Calculated properties

- W2CuSn [R-3m]: r²SCAN M<sub>tot</sub> per f.u. 0.00 μ_B
- Sr<sub>2</sub>Ge<sub>2</sub>Si [No. 11]: r²SCAN total magnetic moment per formula unit 0.00 μB
- KNaMnF4 [P4/mmm]: r²SCAN magnetic moment 0.00 μB/formula unit
- LiCrGe<sub>2</sub>O<sub>6</sub> [No. 15]: PBEsol+U total magnetic moment 3.0 μB per formula unit